Computed values

r2SCAN predicts that Ba4Fe3HfO12 (space group Im-3) has a spin-spiral stabilization energy relative to the most stable collinear configuration of 0.0 meV per magnetic atom, a turn angle per unit length of the magnetic spiral of 0 ° per nm, a departure from collinearity between the closest mutually rotated neighbouring moments in the spiral of 0.00 deg and a portion of the energy cost of twisting the magnetic order offset by frustrated couplings of 90 %.